The (111) face of orthorhombic bismuth tungstate (Bi2WO6) (Aea2, #41) was studied in r²SCAN, where its surface energy per unit area equals 0.7 J m-2.
hexagonal Ba2Zn2GeSn (P-6m2, #187) was studied in MACE-MPA-0 (machine-learned potential), where its formation enthalpy equals -0.5 eV per atom.